First-principles data

C12H9FOS2 (P21)
functional: r²SCAN+rVV10
E_hull: 222 meV atom⁻¹
cohesive energy E_c: 5.06 eV per atom
density ρ: 1.57 g/cm³

Rb2NaAgTiS4 (C222, No. 21)
functional: r2SCAN meta-GGA
directionally averaged hole effective mass (harmonic mean): 1.166 m_e

Cd2OTe (I-42d)
functional: r²SCAN shifted to the HSE06 gap
refractive index in the long-wavelength limit: 2.86
electronic part of the relative permittivity (ε_el): 8.16
refractive index n (λ = 589 nm): 2.89
Δn(λ → ∞): 0.199
Δn at 589 nm: 0.289
threshold energy for direct absorption of 1 per micrometer: 0.64 eV

calcium magnesium zinc fluoride (CaMgZnF6) (P-31c, No. 163)
functional: r2SCAN meta-GGA
Ca-site V_zz: -0.49 ×10²¹ V/m²
Ca quadrupolar asymmetry parameter η_Q: 0.00
magnitude of C_Q(Ca): 0.485 MHz
highest Ca NQR frequency: 0.104 MHz
Mg-site V_zz: 0.34 ×10²¹ V/m²
Mg quadrupolar asymmetry parameter η_Q: 0.00